Task: estimate the DD-RSH-CAM result for a phosphorus interstitial defect (P_i) in alpha-Si3N4 in P31c, trigonal (remark: further charges may be stable).
Answer: (0/-) charge transition level above the VBM 4.16 eV, (0/-) charge transition level below the CBM 3.13 eV, (-/3-) charge transition level above the VBM 5.63 eV and (-/3-) charge transition level below the CBM 1.66 eV

Q: What does DFT (r2SCAN) give for cubic Nb6Co16Si7 (100) in Fm-3m, cubic (4 Co termination above 4 Co and Nb and, on the other side, Nb4Si3 termination above 4 Co)?
A: The average surface energy is 2.77 J/m² and the average tensile surface stress (τ11 + τ22)/2 is 2.3 N/m.

Task: estimate the r2SCAN shifted to the HSE06 gap result for orthorhombic K2SnCl4·H2O in Pnma, orthorhombic.
Answer: threshold energy for direct absorption of 1 per micrometer 4.73 eV, calculated offset of the absorption onset above the band gap 0.03 eV, threshold energy for direct absorption of 10 per micrometer 4.92 eV, direct contribution to the absorption coefficient at 589 nm 0.00 per μm and ideal solar cell efficiency for a 0.5 μm thick absorber with direct absorption only 0.0 %

Q: What does r2SCAN+rVV10 with HSE06 band edges give for a strontium self-interstitial (Sr_i) in trigonal BaSr2As2 in P-3m1, trigonal (remark: further charges may be stable)?
A: The (2+/+) charge transition level above the VBM is 1.84 eV, the (2+/+) charge transition level below the CBM is 0.18 eV, the (+/0) charge transition level above the VBM is 1.98 eV and the (+/0) charge transition level below the CBM is 0.04 eV.

Task: estimate the r2SCAN+rVV10 with HSE06 band edges result for cubic LiCl(100) on a rhombohedral B6P(10-11) substrate.
Answer: valence band discontinuity ΔEv (positive if higher in LiCl) -3.76 eV and conduction band discontinuity ΔEc (positive if higher in LiCl) 0.932 eV

Task: estimate the DFT (r2SCAN) result for cubic TaNb6In in Pm-3, cubic.
Answer: bare plasma frequency ωpl 3.04 eV, root-mean-square Fermi velocity 3.05 ×10⁵ m/s and bulk resistivity × electron mean free path 17.3 ×10⁻¹⁶ Ω m²

Q: What does r2SCAN+rVV10 give for Na2PbI4 in Cmmm?
A: The conduction-band effective mass is 0.50 mₑ.

Task: estimate the DFT (r2SCAN) result for rhombohedral NaCa3(CO3)4 in R32, rhombohedral.
Answer: average volume per atom 12.9 Å³/atom

Q: What does DFT (r2SCAN) give for β-CdUO4 (absolute temperature 300 K)?
A: The cubic anharmonic force as a percentage of the harmonic force at classical thermal displacements is 15, the percent 4-phonon contribution to τ⁻¹ of heat-carrying phonons is 9 and the percentage of lattice thermal conductivity from wave-like tunnelling is 3.

In experiments on B (rhombic), the thermal conductivity is 27.4 W/(m K) (298 K).
Q: What does DFT (r2SCAN) give for γ-B (absolute temperature 300 K)?
A: The lattice heat conductivity is 40 W m-1 K-1, the lattice thermal conductivity without isotope scattering is 43 W m-1 K-1, the lattice thermal conductivity at a crystallite size of 100 nm is 16 W m-1 K-1, the lattice thermal diffusivity is 15 mm²/s, the CV is 2.68 MJ/(m³ K) and the anharmonic phonon line width in % of frequency (heat-capacity-weighted average) is 0.62.

Task: estimate the hybrid DFT (HSE06) result for interstitial S in Li3TlTiS4 in P-43m (remark: further charges may be stable).
Answer: (2+/0) charge transition level above the VBM 0.63 eV, (2+/0) charge transition level below the CBM 2.97 eV, (0/2-) charge transition level above the VBM 3.00 eV and (0/2-) charge transition level below the CBM 0.61 eV

Q: What does DFT (r2SCAN) give for LaNi3Si2 in P63/mmc (remark: metallic, and in good metals electrons carry most of the heat)?
A: The bulk-to-shear modulus ratio is 3.04, the longitudinal wave speed cL is 5.39 km s⁻¹, the shear-wave speed cs is 2.58 km s⁻¹, the mean sound velocity vm is 2.90 km s⁻¹, the Debye temperature is 347 K and the minimum lattice thermal conductivity κ_min is 0.95 W m-1 K-1.

Q: What does DFT (r2SCAN) give for SrYIO6 in P-31c?
A: The average volume per atom is 15.3 Å³/atom.

Q: What does DFT (r2SCAN) give for Mn2Rh3Ge in Cmmm?
A: The total magnetic moment per atom is 1.57 μB/atom.

Q: What does r2SCAN+rVV10 give for hexagonal Sn3Se5 in P-6m2, hexagonal?
A: The formation energy from the elements is -0.32 eV/atom.

Q: What does r2SCAN + spin-orbit coupling give for rhombohedral InNbO3 in R-3, rhombohedral (remark: The undoped crystal's own electrons and holes change the coefficient by 10 μV/K or more up to 10¹⁸ per cm³ at 900 K, and the second set's often at heavier doping and lower temperature too. Those values hang on the gap, and on giving electrons and holes the same relaxation time. r2SCAN usually makes a gap too narrow. HSE06 gives these bands a gap of 1.53 eV)?
A: The intrinsic charge-carrier density (ni, 600 K) is 5.6e+15 per cm³ and the intrinsic charge-carrier density (ni, 900 K) is 3.4e+17 per cm³.

Q: What does r2SCAN+rVV10 give for Cs2PtPo2 in Immm?
A: The E_hull is 0.0 meV per atom, the atomisation energy per atom is 3.31 eV/atom, the ρ_calc is 7.32 g/cm^3 and the formation energy per atom including spin-orbit coupling is -0.700 eV/atom.

Task: estimate the r2SCAN+rVV10 result for monoclinic Ba5SrS6 in C2/m, monoclinic.
Answer: average on-site harmonic force constant for barium 76 N/m, average on-site harmonic force constant for strontium 67 N/m and average on-site harmonic force constant for sulfur 65 N/m

Q: What does DFT (r2SCAN) give for tetragonal BaSr12 in I4/m, tetragonal?
A: The ρ_calc is 2.61 g/cm^3.

Q: What does r2SCAN+rVV10 give for orthorhombic Ba2MnSe3 in Pnma, orthorhombic?
A: The ρ_calc is 5.22 g/cm^3, the decomposition energy (negative if stable) is -36 meV per atom and the atomisation energy per atom is 4.61 eV/atom.

Task: estimate the DFT (r2SCAN) result for monoclinic ZnB3O4(OH)3 in P2_1/c, monoclinic.
Answer: bulk-to-shear modulus ratio 1.87, longitudinal wave speed cL 6.19 km s⁻¹, shear-wave speed cs 3.46 km s⁻¹, mean sound velocity vm 3.85 km s⁻¹, Debye temperature 556 K and minimum lattice thermal conductivity κ_min 1.7 W m-1 K-1

Q: What does r2SCAN+U give for β-KCeF4?
A: The average Bader charge of K is 0.89 e, the average Bader charge of Ce is 2.36 e and the average Bader charge of F is -0.81 e.

Q: What does SevenNet-0+D3(BJ) (machine-learned potential) give for rhombohedral CdZn3SnO6 in R3m, rhombohedral?
A: The lowest zone-centre optic mode frequency (negative when imaginary) is 42.19 cm^-1.

Q: What does DFT (r2SCAN) give for Zr2TiO6 in P42/mnm?
A: The bulk modulus K is 220 GPa.